DFT results

[PBEsol] Ga3NP2 (Imm2, No. 44): unit-cell volume (12 atoms) = 201.4 Å³
[MEAM (force field)] TiAl (P-6m2): unit-cell volume = 33.53 Å³, number of formula units Z = 1, volume per atom = 16.77 Å³
[r2SCAN] Ca2SnTe3 (P-3m1, No. 164): unit cell volume = 196.6 Å³, number of atoms in the cell = 6
[r2SCAN] Sr2NiH4 (I4/mmm, No. 139): unit cell volume = 201.1 Å³, number of atoms in the cell = 14, volume per atom = 14.36 Å³
[r2SCAN] VGeSb (P4/nmm, No. 129): unit cell volume = 103.7 Å³, number of formula units Z = 2
[rigid-ion Morse (force field)] Sr2ZrSnO6 (Amm2, No. 38) (remark: doubtful): unit cell volume (Z = 2) = 279.1 Å³
[r2SCAN] PbCd3Se2Te2 (Pmm2, No. 25): unit cell volume = 277.2 Å³, number of formula units Z = 1
[PBE+U] FeVMoO7 (R3, No. 146): unit-cell volume (hexagonal axes, 30 atoms) = 565.8 Å³, volume per atom = 18.86 Å³
[MACE-MPA-0+D3(BJ) (machine-learned potential)] LiBaTiNbO6 (F-43m): unit-cell volume (Z = 4) = 507.9 Å³
[r2SCAN] HfTaMn2 (P4/mmm): cell volume = 59.28 Å³, number of formula units Z = 1
[r2SCAN] Ba8Pd2Pt3 (C2/m, No. 12): unit cell volume (26 atoms) = 1057 Å³
[r2SCAN] Cu7Ge (Pmmn, No. 59): cell volume (16 atoms) = 190.1 Å³, volume per atom = 11.88 Å³
[PET-OMAD-S (machine-learned potential)] RhCu (Pmmn, No. 59): unit cell volume (Z = 2) = 50.38 Å³
[r2SCAN] FeAl (iron monoaluminide) (Cmcm, No. 63): unit cell volume (8 atoms) = 104.1 Å³
[r2SCAN+rVV10] Mg2PdF6 (P-31m): volume of the unit cell = 109.9 Å³, number of atoms in the cell = 9
[SevenNet-l3i5 (machine-learned potential)] In2AlNAs2 (P3m1, No. 156): unit cell volume = 136.8 Å³, number of formula units Z = 1
[BEEF-vdW] YScRhPd (Imm2, No. 44): volume of the conventional unit cell = 156.0 Å³, number of atoms in the cell = 8
[r2SCAN] HfO2 (hafnium oxide) (Pbcn, No. 60): unit cell volume (Z = 4) = 147.0 Å³
[MACE-MPA-0 (machine-learned potential)] CuInO2 (copper indium oxide) (P3m1, No. 156): volume of the conventional unit cell (Z = 1) = 58.01 Å³
[r2SCAN] Al2Ge2O7 (P-1, No. 2): unit cell volume = 199.3 Å³, number of atoms in the cell = 22, volume per atom = 9.060 Å³
[HSE06] Lu4P3Sb (Cmmm, No. 65): cell volume V = 367.2 Å³, number of formula units Z = 2, volume per atom = 22.95 Å³
[PBEsol] V2PdAuS4 (P312, No. 149): volume of the unit cell = 374.7 Å³, number of formula units Z = 3
[r2SCAN] BeCd3Te4 (I-42m, No. 121): unit cell volume = 505.5 Å³, number of formula units Z = 2
[HSE06+D3] ilmenite CdTiO3 (R-3): volume of the conventional unit cell (hexagonal axes) = 344.7 Å³, number of atoms in the cell = 30
[r2SCAN] CdGa2PbAs4 (I-42m, No. 121): volume of the unit cell = 419.2 Å³, number of formula units Z = 2, volume per atom = 26.20 Å³
[rVV10] ZrTiSe5S (Pm, No. 6): cell volume V (8 atoms) = 184.6 Å³
[PET-MAD-S 1.6 (machine-learned potential)] RaBe2P2 (I4/mmm, No. 139): unit cell volume (Z = 2) = 192.1 Å³, volume per atom = 19.21 Å³
[r2SCAN+rVV10] CdGa2Se2S2 (C2, No. 5): volume of the unit cell = 334.7 Å³, number of atoms in the cell = 14
[HSE06] Sc4As3Te (Cmmm, No. 65): volume of the conventional unit cell = 344.1 Å³, number of formula units Z = 2, volume per atom = 21.50 Å³
[r2SCAN] Si2C3 (C2/m): conventional cell volume = 199.2 Å³, number of formula units Z = 4, volume per atom = 9.958 Å³
[PET-OMat-S (machine-learned potential)] Nb3MoRu2 (P4/mmm): unit cell volume = 98.34 Å³, number of formula units Z = 1, volume per atom = 16.39 Å³
[r2SCAN] ZnTi2V2N3 (P63/mmc): unit cell volume (Z = 2) = 170.6 Å³